Simulation summary

r2SCAN+rVV10 gives tetragonal thallium manganese tin telluride Tl2MnSnTe4 (I-42m, #121) a bulk modulus of 27 GPa.
G₀W₀@r2SCAN gives tetragonal Ag3Au2 intermetallic (I4/mmm, #139) a G0W0 quasiparticle lifetime of electrons 2 eV above the Fermi level of 14.2 fs, a mean free path for inelastic scattering of 2 eV electrons at the G0W0 level of 21.1 nm, a mean free path for inelastic scattering of 5 eV electrons at the G0W0 level of 4.3 nm, an inelastic lifetime τ of 2 eV holes in the G0W0 approximation of 21.2 fs and a hole IMFP at 2 eV (G0W0) of 14.3 nm.